Computed values

wurtzite germanium carbide
functional: LDA
unit cell volume: 46.90 Å³
number of formula units Z: 2

thorium oxytelluride (ThOTe) (P4/nmm)
functional: r²SCAN
unit cell volume (6 atoms): 146.4 Å³

WSnO4 (P4/mmm)
functional: MACE-MPA-0 (machine-learned potential)
unit cell volume (Z = 1): 64.55 Å³

La2SnSe (lanthanum tin selenide) (P4/mmm)
functional: mBEEF
volume of the conventional unit cell: 127.7 Å³
number of atoms in the cell: 4

CaAl4SnSi4O16 (P-3)
functional: r2SCAN+rVV10
volume of the conventional unit cell (26 atoms): 340.3 Å³

Cu2Zn4GeSi (P-6m2)
functional: SOGGA
cell volume V: 114.4 Å³
number of formula units Z: 1

Cd2SnMgO4 (Pmm2)
functional: GGA-PBE
conventional cell volume: 132.0 Å³
number of formula units Z: 1

ZnMn(BO3)2 (R-3)
functional: r2SCAN+rVV10
cell volume (hexagonal axes, Z = 3): 258.9 Å³